Calculated properties

compound  symmetry  functional  result
Ag  -  GFN1-xTB (tight binding)  cell volume (4 atoms) 75.66 Å³
monoclinic La3PS2  C2/m  PET-MAD-S 1.6 (machine-learned potential)  cell volume 627.1 Å³; number of atoms in the cell 24
orthorhombic Hf4CN3  Cmmm  vdW-DF3-opt2  cell volume 187.3 Å³; number of atoms in the cell 16
AgCuAl2S2Te2  C2  DFT (PBEsol)  cell volume (16 atoms) 375.5 Å³; volume per atom 23.47 Å³
rhombohedral Cd2Fe3Ge  R-3m  PET-OMat-S (machine-learned potential)  cell volume (hexagonal axes, Z = 3) 274.2 Å³
NaCl-type SnS  -  PET-OMAD-S (machine-learned potential)  cell volume 189.0 Å³; number of formula units Z 4
tetragonal TaWN  P4/nmm  r2SCAN meta-GGA  cell volume (6 atoms) 74.55 Å³
rhombohedral CaSiF6  R-3  vdW-DF3-opt1  cell volume (hexagonal axes, 24 atoms) 305.3 Å³
C15 TaV2  -  r2SCAN+rVV10  cell volume 355.0 Å³; number of formula units Z 8
rhombohedral MgZn5O6  R3  optB88-vdW  cell volume (hexagonal axes) 442.1 Å³; number of formula units Z 3
orthorhombic Ca2MgBiAs  Cmc2_1  DFT (PBEsol)  cell volume 542.0 Å³; number of atoms in the cell 20
Rb2KPdCl6  I4/m  r2SCAN meta-GGA  cell volume 593.6 Å³; number of formula units Z 2